Computed values

crystal, symmetry, system, functional, result
C15 GdFe2, Fd-3m, -, DFT (PBEsol), "e-ph-limited resistivity at 300 K, minimised over current direction 29.11 micro-ohm cm; average current spin polarisation with electron–phonon scattering alone -6 %; magnitude of the mean phonon-limited current spin polarization 6 %; max. current spin polarization P_max over all directions (e–ph scattering only) 6 %"
hexagonal gallium nitride, -, Mn_Ga-Sc_Ga, hybrid DFT (HSE06), pairing energy for Fermi level at the valence band maximum (positive if bound) 0.14 eV; pairing energy for Fermi level in the middle of the gap (positive if bound) 0.13 eV; pairing energy for Fermi level at the conduction band minimum (positive if bound) 0.06 eV; pairing energy for neutral defects (positive if bound) 0.13 eV